Calculated properties

With r2SCAN, we obtain for K2NiF4-type Rb2ZnF4 a 11 component of the elastic stiffness tensor in Voigt notation of 81.3 GPa, a 12 component of the elastic stiffness tensor in Voigt notation of 28.9 GPa, a 13 component of the elastic stiffness tensor in Voigt notation of 29.2 GPa, a 33 component of the elastic stiffness tensor in Voigt notation of 80.0 GPa, a 44 component of the elastic stiffness tensor in Voigt notation of 12.2 GPa and a 66 component of the elastic stiffness tensor in Voigt notation of 29.7 GPa. Calculations on C5H6N2O4 (space group P-1) with r²SCAN+rVV10 yield a 45 component of the elastic stiffness tensor in Voigt notation of 1.5 GPa, a 46 component of the elastic stiffness tensor in Voigt notation of 1.5 GPa and a 56 component of the elastic stiffness tensor in Voigt notation of -2.9 GPa. With r²SCAN+rVV10, we obtain for orthorhombic TaNi2TeSe (space group Pnma, no. 62) a 44 component of the elastic stiffness tensor in Voigt notation of 11.4 GPa, a 55 component of the elastic stiffness tensor in Voigt notation of 13.2 GPa and a 66 component of the elastic stiffness tensor in Voigt notation of 62.6 GPa. Calculations on Ti6AuAl5 (space group P2/m) with r2SCAN yield a 11 component of the elastic stiffness tensor in Voigt notation of 254 GPa, a 12 component of the elastic stiffness tensor in Voigt notation of 70.2 GPa, a 13 component of the elastic stiffness tensor in Voigt notation of 46.0 GPa, a 22 component of the elastic stiffness tensor in Voigt notation of 228 GPa, a 23 component of the elastic stiffness tensor in Voigt notation of 59.1 GPa and a 33 component of the elastic stiffness tensor in Voigt notation of 263 GPa. With r2SCAN, we obtain for tetragonal Cr5GeB2 (space group I4/mcm, no. 140) a 11 component of the elastic stiffness tensor in Voigt notation of 360 GPa, a 12 component of the elastic stiffness tensor in Voigt notation of 88.7 GPa, a 13 component of the elastic stiffness tensor in Voigt notation of 57.5 GPa, a 33 component of the elastic stiffness tensor in Voigt notation of 278 GPa, a 44 component of the elastic stiffness tensor in Voigt notation of 146 GPa and a 66 component of the elastic stiffness tensor in Voigt notation of 142 GPa. With r2SCAN, we obtain for tetragonal La9In2Sn (space group P4/mmm, no. 123) a 11 component of the elastic stiffness tensor in Voigt notation of 61.6 GPa, a 12 component of the elastic stiffness tensor in Voigt notation of 25.2 GPa, a 13 component of the elastic stiffness tensor in Voigt notation of 26.4 GPa, a 33 component of the elastic stiffness tensor in Voigt notation of 62.6 GPa, a 44 component of the elastic stiffness tensor in Voigt notation of 28.6 GPa and a 66 component of the elastic stiffness tensor in Voigt notation of 28.1 GPa. Calculations on CaLaPdSi3 (space group Fmmm) with r2SCAN yield a 44 component of the elastic stiffness tensor in Voigt notation of 36.0 GPa, a 55 component of the elastic stiffness tensor in Voigt notation of 69.4 GPa and a 66 component of the elastic stiffness tensor in Voigt notation of 50.3 GPa. Calculations on Ba4Ag3Te (space group Pm) with r2SCAN yield a 46 component of the elastic stiffness tensor in Voigt notation of 1.6 GPa. Calculations on orthorhombic Ta3AlB4 (space group Pmmm, no. 47) with r2SCAN yield a 11 component of the elastic stiffness tensor in Voigt notation of 509 GPa, a 12 component of the elastic stiffness tensor in Voigt notation of 167 GPa, a 13 component of the elastic stiffness tensor in Voigt notation of 158 GPa, a 22 component of the elastic stiffness tensor in Voigt notation of 427 GPa, a 23 component of the elastic stiffness tensor in Voigt notation of 189 GPa and a 33 component of the elastic stiffness tensor in Voigt notation of 365 GPa. With r2SCAN, we obtain for monoclinic MgAlO(PO4) (space group P21/c, no. 14) a 46 component of the elastic stiffness tensor in Voigt notation of 8.3 GPa. Calculations on VAs2 (space group C2/m) with r2SCAN yield a 46 component of the elastic stiffness tensor in Voigt notation of 12.1 GPa. With r2SCAN, we obtain for orthorhombic Ca5VN5 (space group Pbcm, no. 57) a 11 component of the elastic stiffness tensor in Voigt notation of 193 GPa, a 12 component of the elastic stiffness tensor in Voigt notation of 49.8 GPa, a 13 component of the elastic stiffness tensor in Voigt notation of 67.1 GPa, a 22 component of the elastic stiffness tensor in Voigt notation of 194 GPa, a 23 component of the elastic stiffness tensor in Voigt notation of 58.4 GPa and a 33 component of the elastic stiffness tensor in Voigt notation of 171 GPa.